Computed values

MoSe2 (molybdenum diselenide), two-dimensional structure, two layers, turned 180°, Se over Se by PBE+D3(BJ) -> binding energy per unit area between the two layers 0.363 J m⁻²
Bi2SeTe2, sheet, two layers, turned 180°, Te over Bi by PBE+D3(BJ) -> binding energy per unit area between the two layers 0.404 J m⁻²
ordered InSe0.5S0.5, two-dimensional structure, two layers, turned 180°, S over In by r2SCAN+D3(BJ) -> binding energy per unit area between the two layers 0.250 J m⁻²
Si3H, two-dimensional structure, two layers, parallel, H over a hollow by rev-vdW-DF2 -> binding energy per unit area between the two layers 0.211 J m⁻²
InTe (indium monotelluride), two-dimensional structure, two layers, turned 180°, Te over Te by PBE+D3(BJ) -> binding energy per unit area between the two layers 0.176 J m⁻²
Ge2SbBiSe5, two-dimensional structure, two layers, parallel, Se over Se by r2SCAN+rVV10 -> binding energy per unit area between the two layers 0.182 J m⁻²
MoSSe, two-dimensional structure, two layers, parallel, Se over S by PBE+D3(BJ) -> binding energy per unit area between the two layers 0.346 J m⁻²
MoTe2 (molybdenum ditelluride), two-dimensional structure, two layers, parallel, Te over Te by DFT (LDA) -> binding energy per unit area between the two layers 0.079 J m⁻²
PbSe, sheet, two layers, parallel, Pb over Se by rev-vdW-DF2 -> binding energy per unit area between the two layers 0.164 J m⁻²
Sb2Se2Te, two-dimensional structure, two layers, parallel, Se over Te by SevenNet-l3i5+D3(BJ) (machine-learned potential) -> binding energy per unit area between the two layers 0.214 J m⁻²
InGaSSe, sheet, two layers, turned 180°, Se over In by r2SCAN+D3(BJ) -> binding energy per unit area between the two layers 0.253 J m⁻²
CdCl2 (cadmium chloride), two-dimensional structure, two layers, turned 180°, Cl over Cl by PBE+D3(BJ) -> binding energy per unit area between the two layers 0.120 J m⁻²
ordered AlSe0.5S0.5, two-dimensional structure, two layers, turned 180°, Se over S by PBE+D3(BJ) -> binding energy per unit area between the two layers 0.191 J m⁻²